Computed values

When Na2Mo6O17 [Immm, No. 71] is calculated with r2SCAN (remark: the magnetic order is undecided), the magnetic moment per formula unit is 0.48 μB. When CeB2C2 [P4/mbm, No. 127] is calculated with r2SCAN, the net magnetisation is 0.00 μB per formula unit. When MoSe2 [P63mc, No. 186] is calculated with r²SCAN+rVV10, the net magnetic moment is 0.00 μB per formula unit. When Cs4CdTe3 [P42/mnm, No. 136] is calculated with r²SCAN+rVV10, the net moment is 0.00 μB/formula unit. We ran r²SCAN+rVV10 on Bi23MoAs8Te24 [Cm, No. 8] and found that its magnetic moment is 0.00 μB per formula unit. We ran PBEsol on NbRu2Mn [Fm-3m, No. 225] (remark: other calculations of this phase find no net moment) and found that its net magnetic moment per f.u. is 4.03 μ_B. We ran PBEsol on Co5Ni2Cu [P3m1, No. 156] (remark: another spin order may be lower) and found that its total spin moment is 9.39 μB per formula unit. When Ti3SnO [Cmcm, No. 63] is calculated with r2SCAN, the magnetic moment is 0.00 μB per formula unit. We ran HSE06 on MnAu3Ga [P21/m] (remark: another spin order may be lower) and found that its total magnetic moment is 4.57 μB/formula unit. When Ba2MgAg [Amm2] is calculated with r2SCAN, the total spin moment is 0.13 μB/formula unit. We ran r²SCAN+U on LuTiO3 [Cc, No. 9] and found that its magnetic moment is 0.00 μB per formula unit. We ran r2SCAN on AgCu3Ge4O12 [P2/m, No. 10] and found that its total magnetic moment is 0.00 μB/formula unit. We ran r²SCAN+U on Fe15O16 [P1, No. 1] and found that its total magnetic moment per formula unit is 4.00 μB. We ran PBEsol on TbNiBi [F-43m, No. 216] (remark: other calculations of this phase find no net moment) and found that its net magnetisation is 5.99 μB per formula unit. We ran r2SCAN on L12 YPd3 [Pm-3m] and found that its magnetic moment is 0.00 μB/formula unit. We ran r2SCAN on NaCaF4 [C2/m, No. 12] and found that its net magnetic moment is 1.00 μB/formula unit. When ReMoSe4 [P-6m2] is calculated with LDA, the total spin moment is 0.04 μB per formula unit. We ran r2SCAN on Sr2PdSb [Fm-3m, No. 225] and found that its total spin moment is 0.00 μB/formula unit. When Ti2V4O9 [P-3c1, No. 165] is calculated with r²SCAN+U, the total spin moment is 0.00 μB/formula unit. When ThZn3Ga [I4mm, No. 107] is calculated with r2SCAN, the total spin moment per formula unit is 0.00 μB. When Mg3VRh4 [Im-3m, No. 229] is calculated with r2SCAN, the net moment is 0.00 μB/formula unit. When Na2AuBi [Cmcm, No. 63] is calculated with r2SCAN, the total magnetic moment is 0.00 μB/formula unit. We ran r2SCAN on CsSnF3 [R3m, No. 160] and found that its net moment per formula unit is 0.00 μB. We ran r2SCAN on alpha-CsSO2F [Pnma, No. 62] and found that its total spin moment per formula unit is 0.00 μB.